Calculated properties

## Cs2MoOF5 (space group I4mm, tetragonal)
PBEsol results
unit cell volume (Z = 2): 372.3 Å³